Crystal; Space group; Case; Method; Remark; Result
NiPd2Zn3; P-3m1; -; r2SCAN; -; "ε_2^inter(3 eV) 8.0; ε_2^inter(5 eV) 6.2"
ScPd8Al2; Immm; -; r2SCAN; -; "occupation n_3d per Sc atom 1.7; DOS-weighted average of E − E_F over occupied Sc 3d states -2.76 eV; occupation n_4d per Pd atom 9.4; DOS-weighted average of E − E_F over occupied Pd 4d states -2.94 eV; occupation n_3p per Al atom 2.0; DOS-weighted average of E − E_F over occupied Al 3p states -3.65 eV"
Ni3Co4Ge2; P-3m1; -; r2SCAN; doubtful; volume 11.2 Å^3/atom
In2B2Al3As7; R3m; (0001) plane strained biaxially by -3%; MVS; -; "strong-absorption edge at α = 10 × 10⁴ cm⁻¹ 2.819 eV; reflectance R at λ = 589 nm 28.24 %; n(589 nm) 3.259; extinction coefficient κ (λ = 589 nm) 0.171; n(193 nm) 1.815; extinction coefficient κ (λ = 193 nm) 2.896"
Na2BeTiS4; I-4; -; HSE06; -; "calculated smallest direct gap 3.38 eV; calculated E_gap with SO coupling 3.26 eV"
AlSiO3; P-31m; -; SevenNet-l3i5 (machine-learned potential); -; "G_H 70.60 GPa; isotropic Young's modulus in the Voigt–Reuss–Hill (VRH) scheme 177.1 GPa; elastic constant C11 328.6 GPa; elastic constant C12 96.65 GPa; elastic constant C13 49.41 GPa; elastic constant C33 140.3 GPa"
FrPbCl3; P4/mbm; -; r2SCAN+rVV10; -; "occupation n_6s per Pb atom 2.0; lead 6s band centre (filled states only, valence band top at zero) -6.77 eV; occupation n_6p per Pb atom 1.3; occupation n_3p per Cl atom 5.6; chlorine 3p band centre (filled states only, valence band top at zero) -2.73 eV"
La2Ga6Al; P-3m1; pair: Al Ga; PET-MAD, in a cluster expansion on structures that the potential relaxed and DFT didn't; -; "order–disorder temperature T_OD from a cluster expansion (CE) of ML-potential energies 990 K; antisite fraction at 1000 K from an MLIP-based cluster expansion 35.3 %; chemical ordering energy from a cluster expansion fitted to a machine-learning potential 28 meV atom⁻¹"
CaGaAl2; -; (001) surface slab, ~11 Å thick, indexed on the ordered crystal's axes; v2-sregTM; doubtful; DOS within ~0.2 eV of E_F 0.425 states/eV per atom
Sr2PtSn6; P-3m1; 119Sn Mössbauer spectrum; r2SCAN; -; "Sn isomer shift δ (vs. CaSnO3 or SnO2) 2.30 mm/s; Sn quadrupole splitting 0.79 mm/s; V_zz(Sn) -8.99 ×10²¹ V/m²; asymmetry parameter η of the Sn EFG tensor 0.62"
BaSr2As4; Fdd2; -; r2SCAN+SOC; -; "SOC-induced valence-band spin splitting 1 meV; conduction-electron spin splitting 0.00 meV"
MnFe3Co2; Cmmm; (100) facet, 7.9 Å thin film; r2SCAN; -; vacuum work function 4.61 eV
CsRb2Cl3; P-3m1; -; r2SCAN; -; lowest zone-centre optic mode frequency (negative when imaginary) 47.82 1/cm
WMoRu5Ag; Amm2; +2.4% biaxial strain in the (001) plane; PBEsol; -; "strain energy per atom 26.12 meV atom⁻¹; ⟨σ_∥⟩ (tension positive) 12.15 GPa"
ordered Sc0.25Ga0.75N; Cm; Ga on the N site (Ga_N), 2a position with (x, y, z) = (0.31, 0, 0.3); r2SCAN with HSE06 band edges; further charges may be stable; "number of unpaired electrons (q = +4) 0.00; number of unpaired electrons (q = +3) 1; number of unpaired electrons (q = +2) 0.00; number of unpaired electrons (q = +1) 1; number of unpaired electrons (q = 0) 2; number of unpaired electrons (q = -1) 1"
Ti3GaN; P4/mbm; -; r2SCAN; -; "plasma frequency 2.39 eV; rms Fermi velocity ⟨v_F²⟩^(1/2) 2.32 ×10⁵ m/s; ρλ 21.5 ×10⁻¹⁶ Ω m²; minimum plasma frequency 2.23 eV; maximum plasma energy ħω_p 2.66 eV; ρλ product along the best axis 18.7 ×10⁻¹⁶ Ω m²"
CaFe2Si2; I4/mmm; -2% uniaxial strain along [001]; LDA; doubtful; volume 14.3 Å^3/atom
YTeBr; P4/nmm; on the lattice of YTeCl; HSE06; -; calculated band-gap energy 1.16 eV
C12H9BrO; Cc; -; r2SCAN+rVV10; -; "Bader partial charge averaged over C sites 0.05 e; Bader partial charge averaged over H sites 0.07 e; Bader partial charge averaged over O sites -1.20 e; Bader partial charge averaged over Br sites -0.10 e"
Ge2BiGaSe5; Cm; -; HSE06; -; m_e* 0.43 mₑ
Ti12PtIn3; P4/mmm; neutral missing Ti atom (V_Ti) (site 1 of 5), 32-atom supercell; r2SCAN+SOC; -; DOS within ~0.4 eV of E_F 1.235 states/eV per atom
HfZr3O8; I-42m; Nb on Zr's site, site 4d at 0 0.5 0.25; DD-RSH-CAM; -; "ZPL for capture of a valence-band hole (initial charge state 0) 4.36 eV; relaxation energy E_rel (hole capture, initial charge 0) 1.19 eV; mean energy of the phonons coupled to hole capture by a centre of charge 0 72 meV; lower limit of the Huang-Rhys parameter for hole capture at q = 0 16.5; classical barrier for nonradiative hole capture in charge state 0 2.10 eV; photoluminescence peak energy for radiative recombination of a valence-band hole with the defect in charge state 0 3.17 eV"
rocksalt scandium bismuthide; Fm-3m; -; the RPA on the bulk modulus (on r2SCAN's orbitals); -; bulk modulus K calculated within the RPA 66.7 GPa
FeIr5; Cmmm; +2.4% uniaxial strain along [100]; r2SCAN; -; "lattice constant a 3.927 Å; b 11.38 Å; length of lattice vector c 3.781 Å; volumetric mass density 19.98 g/cc; mean nearest-neighbor separation 2.669 Å; shortest Fe–X distance (X in the first shell) 2.647 Å"